DFT results

HSE06+SOC predicts that electrons in SnSe₃ (P2₁/m, no. 11) has a Seebeck coefficient at 900 K (doping 1e+18 per cm³) of 21 μV/K, a Seebeck coefficient at 900 K (doping 1e+19 per cm³) of 20 μV/K, a Seebeck coefficient at 900 K (doping 1e+20 per cm³) of 13 μV/K and a Seebeck coefficient at 900 K (doping 1e+21 per cm³) of -50 μV/K.
HSE06 hybrid DFT predicts that the (101) surface of Ruddlesden-Popper Ba2ZrO4 (I4/mmm) (ending in half a plane of O over Ba, from the bulk band edges) has a surface ionization energy of 4.99 eV.
r²SCAN with HSE06 band edges predicts that Al vacancy in Ga2AlN3 (Imm2) has a zero phonon line (electron capture at charge 0) of 1.92 eV, a relaxation energy (electron capture at charge 0) of 0.39 eV, a mean phonon energy (electron capture at charge 0) of 54 meV, a lower bound on the Huang Rhys factor (electron capture at charge 0) of 7.3, a classical barrier to nonradiative capture (electron capture at charge 0) of 1.47 eV and an emission peak if radiative (electron capture at charge 0) of 1.52 eV.
r²SCAN+U+rVV10 gives Cs₂CuMnBr₆ (P4/nmm, no. 129) a volume of 30.0 Å³ per atom.
r²SCAN+rVV10 predicts that NiCrTe₂ (P2₁/c, no. 14) has a plasma frequency of 0.79 eV, a rms Fermi velocity of 1.56 ×10⁵ m/s, a resistivity times mean free path of 139 ×10⁻¹⁶ Ω m², a lowest plasma frequency of 0.62 eV, a highest plasma frequency of 0.96 eV and a resistivity times mean free path along best axis of 99.7 ×10⁻¹⁶ Ω m².
r2SCAN meta-GGA gives Pt₃Ni₂Al (Cmmm, no. 65) (remark: doubtful) a formation energy of -0.49 eV per atom.
r2SCAN meta-GGA gives Ca2Pt4Ga3Sb (P-4m2) a unscreened plasma energy of free electrons of 4.33 eV, a least unscreened plasma energy over polarisations of 2.92 eV, a lowest plasmon of 12.93 eV, a plasmonic quality −ε1/ε2 at 633 nm of 0.77, a sunlight absorbed by an opaque piece of 35 % and a daylight through a 10 nm film of 31 %.
r²SCAN+rVV10 predicts that Sr₆As₂NS (P2₁/c, no. 14) has a mean Bader basin volume (Sr) of 22.1 Å³, a mean Bader basin volume (As) of 50.2 Å³, a mean Bader basin volume (N) of 23.0 Å³ and a mean Bader basin volume (S) of 35.5 Å³.
DFT (PBEsol) predicts that Li₂CdIn (F-43m, no. 216) has a lattice constant a of 6.661 Å, a density of 5.420 g/cm³ and a mean distance to the nearest neighbour of 2.884 Å.
r2SCAN meta-GGA predicts that Zr₃AlN (Cmcm, no. 63) has a vibrational free energy (50 K) of 47 meV/atom, a vibrational free energy (100 K) of 45 meV/atom, a vibrational free energy (200 K) of 33 meV/atom, a vibrational free energy (298 K) of 12 meV/atom, a vibrational free energy (600 K) of -94 meV/atom and a vibrational free energy (1000 K) of -291 meV/atom.
r²SCAN+rVV10 predicts that ScSeBr (Pmmn, no. 59) has a field gradient Vzz (Br) of -11.6 ×10²¹ V/m², a field gradient's asymmetry (Br) of 0.24, a quadrupole coupling size (Br) of 86.7 MHz and a highest NQR line (Br) of 43.8 MHz.
r2SCAN meta-GGA gives V₇Ir (I4/mmm, no. 139) a wavelength (dip in reflectance) of 450 nm and a reflectance (dip in reflectance) of 53 %.
r2SCAN meta-GGA predicts that CdGa₁₀O₁₆ (R3m, no. 160) has a bulk modulus of 186 GPa.
r2SCAN meta-GGA predicts that VW₄Al (C2/m, no. 12) has a quadrupole coupling size (Al) of 0.363 MHz and a highest NQR line (Al) of 0.101 MHz.
HSE06 hybrid DFT predicts that ThZr₂N₄ (Pnma, no. 62) has a formation energy of -1.69 eV per atom.
HSE06+D3 gives InGa₂Te₃ (C2/m, no. 12) a mean spacing of the layers of 7.815 Å.
r2SCAN meta-GGA predicts that RaN₂ (C2/c, no. 15) (-1.5% biaxial strain in the (010) plane) has a density of states within about 0.2 eV of the Fermi level of 0.578 states/eV per atom, an energy relative to the unstrained cell of 2.559 meV/atom and a mean in-plane stress, positive in tension of -1.186 GPa.
r²SCAN+SOC predicts that Pd₉InSb₂ (P-3m1, no. 164) has a density of states within about 0.4 eV of the Fermi level of 0.357 states/eV per atom.
r²SCAN with HSE06 band edges gives a vacancy on the oxygen sublattice (V_O) in thortveitite (Sc₂Si₂O₇) (site 2c at 0 0 0.5) (remark: further charges may be stable) a transition level above valence band (+2/0) of 3.80 eV and a transition level below conduction band (+2/0) of 2.59 eV.
DD-RSH-CAM gives O vacancy in Pb3ZrTi2O9 (Cm) (site 2a at 0.12 0 0.66) (remark: further charges may be stable) a transition level above valence band (+2/0) of 3.08 eV and a transition level below conduction band (+2/0) of 0.92 eV.
r2SCAN meta-GGA predicts that Co₃PdN (Pm-3m, no. 221) has a colour CIELAB (L*) of 80, a colour CIELAB (a*) of -5, a colour CIELAB (b*) of 9 and a colour CIELAB (C*) of 10.
r²SCAN+U+rVV10 gives KMgMnCl₆ (C2/c, no. 15) an electron density of states mass of 8.0 m_e, an effective density of conduction states at 300 K of 5.7e+20 per cm³, a distance to the next conduction band of its spin of 0.00 eV, a distance to the conduction bottom of the other spin of 2.65 eV, a hole mass of 8.2 m_e and a hole density of states mass of 4.4 m_e.
r²SCAN+rVV10 predicts that KNdSiS4 (P21) has a highest phonon frequency of 597 cm-1, a highest longitudinal phonon frequency at gamma of 596 cm-1, a mean phonon frequency of 224 cm-1, a Debye temperature of the mean phonon frequency of 431 K, a widest phonon gap of 99 cm-1 and a zero point energy of 41.8 meV/atom.
r2SCAN meta-GGA gives the (001) surface of LaPd4Sb (Cmmm) (ending in LaPd2 over Pd2Sb and, on the other side, ending in Pd2Sb over LaPd2) a mean surface energy of 1.21 J/m² and a mean tensile surface stress averaged over directions of 1.5 N/m.